Computed values

With optB86b-vdW, we obtain for Rh2BaP2 [I4/mmm] a unit cell volume (10 atoms) of 195.2 Å³.
With HSE, we obtain for SrBa5S5O [Cm] a unit cell volume (Z = 2) of 728.7 Å³.
Calculations on spinel MnYb2Se4 with r2SCAN+rVV10 yield a unit cell volume of 1478 Å³ and a number of formula units Z of 8.
Calculations on NbHfSe2Te2 [C2/m] with rev-vdW-DF2 yield a volume of the unit cell (Z = 2) of 307.6 Å³.